* Si5O25P6 (space group #148), interstitial Si (Si_i), in the growth that favours it most: r²SCAN with HSE06 band edges defect formation energy at the valence band maximum (q = -3) 27.24 eV
* NbCuTe2 (space group #11): the Boltzmann equation for a metal (on r²SCAN's electron-phonon coupling, with PBEsol's spin-orbit correction) electron MFP at 300 K (r²SCAN, incl. SOC correction if any) 3.8 nm, intrinsic (phonon-limited) resistivity ρe-ph at T = 300 K (r²SCAN plus SOC correction, if any) 128.25 micro-ohm cm, line resistivity at 8 nm linewidth and 300 K (square cross-section, r2SCAN with any spin-orbit coupling correction) 178.4 micro-ohm cm, electron transport relaxation time τtr at 300 K (Drude model, r2SCAN, incl. any SOC correction) 10.8 fs, maximum-to-minimum directional resistivity ratio 2.98, smallest principal value of the phonon-limited resistivity tensor at 300 K 83.28 micro-ohm cm
* UMn2Rb2Se6 (space group #12): HSE06 hybrid DFT calculated single-spin-channel band gap 3.01 eV
* TaNa2KO4 (space group #121): r2SCAN meta-GGA mn* parallel to the (001) plane 0.58 mₑ, me* along c 0.64 mₑ
* non-crystalline Hf–Ti–O (31 at.% Hf, 2.3 at.% Ti and 66.7 at.% O): r²SCAN+rVV10 (remark: a learned potential made the glass) mass per unit volume 9.08 g cm⁻³
* CdBiO2Cl (space group #11), mobile holes (h⁺): HSE06+SOC Seebeck coefficient at 900 K and a carrier concentration of 1e+18 cm⁻³ 780 uV/K, Seebeck coefficient at 900 K and a carrier concentration of 1e+19 cm⁻³ 582 uV/K, Seebeck coefficient at 900 K and a carrier concentration of 1e+20 cm⁻³ 384 uV/K, Seebeck coefficient at 900 K and a carrier concentration of 1e+21 cm⁻³ 194 uV/K
* CaLa (space group #166): HSE06 hybrid DFT calculated bandgap 0.00 eV
* Mo2CaO4 (space group #59): r²SCAN+U formation energy per atom -2.33 eV atom⁻¹
* BiSc2Se (space group #160): r2SCAN meta-GGA Fermi-level density of states g(EF) in the presence of SOC 0.63 per eV per atom
* CdDyCsSe3 (space group #63): HSE06+D3 (remark: 4f levels left out) calculated minimum direct band gap 3.16 eV; vs measured: band gap = 2.57 eV (single crystal, (010) face)
* PdRu3Zr8 (space group #123), on the lattice of Ti8Ru3Pd: PET-OMat-S (machine-learned potential) elastic modulus C44 117.2 GPa, isotropic Poisson ratio (VRH) 0.350, longitudinal acoustic velocity (polycrystalline average) 6.481 km/s, shear sound speed (polycrystalline) 3.114 km/s, Debye temperature from elastic constants 417.9 K
* ReEuBa2O6 (space group #225), (110) face, 8.9 Å film: DFT (PBEsol) (remark: not the ground state) surface energy 1.00 J/m2
* Ta12O33P (space group #5): r2SCAN meta-GGA average net Bader charge per Ta atom 3.07 e, average net Bader charge per P atom 3.90 e, average net Bader charge per O atom -1.23 e
* LaAsO4 (space group #88): r2SCAN meta-GGA highest longitudinal-optic (LO) polar mode frequency 882 cm⁻¹
* Mn2Pd3CuIn2 (space group R3m), (11-20) surface: r2SCAN meta-GGA work function Φ 4.42 eV
* BaGeSiS4 (space group #11), H interstitial (H_i): r²SCAN+rVV10 with HSE06 band edges (+1/−1) transition level above the valence band 1.83 eV, (+1/−1) transition level below the conduction band 1.57 eV
* La2LiSbO6 (space group #14), (10-1) face, terminated by O over O, from the bulk band edges: r2SCAN meta-GGA surface electron affinity 1.47 eV
* In5AgS8 (space group #5): r²SCAN+rVV10 B/G ratio 2.28, speed of longitudinal sound waves 3.54 km/s, transverse sound velocity 1.86 km/s, mean sound speed 2.08 km/s, T_Debye 211 K, minimum lattice contribution to the thermal conductivity 0.47 W m-1 K-1
* SrAgVO4 (space group P21/m), Mg substituting for Ag, 1 in 4: MS1 (remark: doubtful: a missing or small moment may come from starting with too little spin, or none) calculated widest gap in the density of states around EF 2.479 eV, calculated energy gap between occupied and unoccupied states 0.000 eV
* BaI2 (space group #189): r²SCAN+rVV10 elastic stiffness C11 41.5 GPa, elastic stiffness C12 22.0 GPa, elastic stiffness C13 19.5 GPa, elastic stiffness C33 33.7 GPa, elastic stiffness C44 15.3 GPa
* K6NiSi2O8 (space group P-1): r²SCAN+U Vzz at the Ni nucleus -22.6 ×10²¹ V/m², asymmetry parameter of the electric field gradient at Ni 0.05, modulus of the nickel nuclear quadrupole coupling e²Qq/h 88.4 MHz, highest nuclear quadrupole resonance frequency of nickel 44.2 MHz, Vzz at the Si nucleus 3.05 ×10²¹ V/m², asymmetry parameter of the electric field gradient at Si 0.30
* In4AuAg2 (space group #12): PET-OMat-S (machine-learned potential) formation energy per atom -0.08 eV atom⁻¹
* Ga2Zr2Sc (space group #127): r2SCAN meta-GGA elastic stiffness C11 178 GPa, elastic stiffness C12 61.3 GPa, elastic stiffness C13 81.1 GPa, elastic stiffness C33 152 GPa, elastic stiffness C44 94.7 GPa, elastic stiffness C66 75.4 GPa
* FeC6H2O4N2·2H2O (space group P-1), (100) surface, ending in H (out of H2O) over HO (out of H2O) and O, from the bulk band edges: r²SCAN+rVV10 surface ionization potential (IP) 4.26 eV